DFT results

crystal & space group & method & remark & result \\
\hline
NaBaNpBr$_{6}$ & P$\bar{3}$1c, no. 163 & r2SCAN+U & - & saturation magnetisation μ_0M_s 0.14 T \\
Ti$_{3}$Fe$_{2}$Cu & P4/mmm, no. 123 & r2SCAN meta-GGA & - & Curie transition temperature 811 K; MFA critical temperature T$_{c}$ 1010 K; Weiss temperature 1010 K \\
NbSi2 on ZnTe(001) & - & r2SCAN with HSE06 band edges & this method failed a lab check: a barrier's change between two contacts on one III–V crystal; this method failed a lab check: a barrier's change between two nitrides or other such compounds on Si or Ge & electron Schottky barrier 1.39 eV; hole Schottky barrier 0.572 eV \\
cubic LaN(100)/rhombohedral NaN$_{3}$(01$\bar{1}$2) interface & - & r2SCAN+rVV10 & - & ideal work of separation 0.367 J/m²; shortest interatomic distance across the interface 2.86 angstrom; interface dipole potential 0.527 eV \\